{"compound": "intermetallic BaZn13", "space_group": "Fm-3c, #226", "system": "(111) slab, outermost layer a half-occupied layer of Ba, subsurface 3 Zn", "method": "r2SCAN", "shift of the outer Ba atoms toward the vacuum, relative to the slab midplane [Å]": 0.02}
{"compound": "lithium platinum hydride Li5Pt2H9", "space_group": "I4/mcm, #140", "method": "r2SCAN", "mean on-site interatomic force constant (IFC) for Li [N/m]": 36, "mean on-site interatomic force constant (IFC) for Pt [N/m]": 377, "mean on-site interatomic force constant (IFC) for H [N/m]": 91}
{"compound": "SrPdAuGa2", "space_group": "P4/nmm", "method": "r2SCAN", "bare intraband plasma frequency ħω_p [eV]": 5.22, "minimum Drude plasma frequency over polarization directions [eV]": 4.39, "lowest-energy plasmon [eV]": 11.69, "plasmonic quality factor −ε_1/ε_2 at 633 nm": 0.98, "solar absorptivity of the opaque material [%]": 27, "visible light transmittance of a 10 nm film [%]": 32}
{"compound": "Sc2HfNi4Ge2Si2", "space_group": "Immm, #71", "method": "r2SCAN", "plasma frequency [eV]": 2.75, "rms band velocity at the Fermi level [×10⁵ m/s]": 2.73, "resistivity–mean free path product (ρλ) [×10⁻¹⁶ Ω m²]": 20.8, "smallest intraband plasma frequency [eV]": 2.31, "largest principal value of ω_p [eV]": 3.39, "best-axis ρλ [×10⁻¹⁶ Ω m²]": 16.7}